Computed values

compound	space group	case	experiment	functional	result
Fe5MnGe3	P-31m	-	-	r2SCAN	Vzz at the Ge nucleus 4.59 ×10²¹ V/m²; germanium electric field gradient (EFG) asymmetry parameter 0.69; magnitude of the Ge quadrupole coupling constant 21.7 MHz; highest Ge NQR frequency 3.48 MHz
YbSr2AsCl3	P4/mmm	-	-	r2SCAN+rVV10	electron effective mass mn* (density of states) 0.89 m₀; effective density of states in the conduction band at 300 K 2.1e+19 per cm³; energy separation to the next conduction band 0.00 eV; hole eff. mass 18 m₀; DOS effective mass m*_DOS (holes) 18 m₀; valence-band effective DOS at 300 K 1.9e+21 per cm³
CuI	P3m1	-	CuI (F-43m): refractive index = 2.34 (printed as n_e); CuI (phase not stated): refractive index = 2.346 (at 589 nm, cubic form)	r2SCAN+rVV10 shifted to the HSE06 gap	ordinary-ray index of refraction at a wavelength of 589 nm 2.41; c-axis refractive index at 589 nm 2.49
Sc2Y7La	Immm	-	-	r2SCAN	La 5d partial density of states at the Fermi level per eV per La atom 1.00; La 4f partial density of states at the Fermi level per eV per La atom 0.15; Y 4d partial density of states at the Fermi level per eV per Y atom 1.01; Sc 3d partial density of states at the Fermi level per eV per Sc atom 1.19
Nb2CN	Cmc21	substitutional As on the N site (AsN), substitution level 1/8	-	HSE06	N(E) within ~0.4 eV of EF 0.415 states/eV per atom
Bi3Se5O14F	P21	-	-	HSE06	calculated band gap Eg 4.88 eV
ScInS3	P21/m	-	-	r2SCAN+rVV10 shifted to the HSE06 gap	long-wavelength limit of the optical refractive index n∞ 2.42; ε_inf 5.86; refractive index at a wavelength of 589 nm 2.59; long-wavelength birefringence 0.104; Δn(589 nm) 0.128; Abbe's number 10
ScHfTaO6	P-31c	-2.25% biaxial strain in the (0001) plane, other dimensions held	-	HSE06+BSE	exciton binding energy (lowest direct state) 0.568 eV; energy of the lowest optically active exciton 4.928 eV; index of refraction n at a wavelength of 589 nm accounting for electron-hole attraction 2.254